Calculated properties

With r²SCAN, we obtain for intermetallic TiFeCoZn (Pmmm, #47) a titanium 3d density of states at the Fermi energy per eV per titanium atom of 0.24, an iron 3d density of states at the Fermi energy per eV per iron atom of 0.44, a cobalt 3d density of states at the Fermi energy per eV per cobalt atom of 0.24 and a zinc 3d density of states at the Fermi energy per eV per zinc atom of 0.009.
With r²SCAN, we obtain for the intermetallic YRhSn (10-10) surface (P-62m, #189) (top layer Y, then Rh) an outward shift δz of outer Y atoms with respect to mid-slab of -0.21 angstrom.
Calculations on Ca5Ge2N6 (C2/c) with r²SCAN yield an electron effective mass m_e* along the b direction of 0.29 m_0, an electron effective mass at 11° from [101] of 0.33 m_0 and an effective mass m_n* for electrons 21° away from the a axis of 0.38 m_0.
Calculations on YSiB (P-6m2, #187) with r²SCAN yield a volume of 15.1 A^3/atom.
Calculations on intermetallic Cu8Ru (I4/mmm, #139) with r²SCAN yield a volume of 11.8 A^3/atom.
With GGA-PBEsol, we obtain for intermetallic Ti3WIr2 (P4/mmm, #123) a softest optical mode frequency at q = 0 (negative if unstable) of 89.16 cm-1.
With r²SCAN, we obtain for intermetallic La2Rh4Sn3Bi (P-4m2, #115) a Bader partial charge averaged over La sites of 1.61 e, a Bader partial charge averaged over Rh sites of -0.96 e, a Bader partial charge averaged over Sn sites of 0.20 e and a Bader partial charge averaged over Bi sites of 0.04 e.
With r²SCAN, we obtain for Cu2SiSe3 (Cmc21) a max. EO coefficient r_ij of 2.91 pm/V, a largest product of the cubed refractive index and the Pockels coefficient of 98.9 pm/V and a max. EO figure of merit n³r/ε_r (ε_r parallel to the field) of 7.71 pm/V.